First-principles data

KHf2Ni2BiSb2 (P3m1); DFT (r2SCAN); cell volume V: 195.0 Å³; number of atoms in the cell: 8
CaMgRb2F6 (Fm-3m); DFT-PBE; cell volume V: 640.3 Å³; number of atoms in the cell: 40
KIF2 (P6_3/mmc); DFT-PBEsol; cell volume V (Z = 2): 204.5 Å³
Rb2Sn4O7 (P-1); DFT (r2SCAN); cell volume V (Z = 2): 458.4 Å³; volume per atom: 17.63 Å³